r2SCAN gives CuIrO4 (space group #65) a density of 8.66 g/cm³, a cohesive energy of 4.47 eV/atom and a states at Fermi level of 0.392 per eV per atom.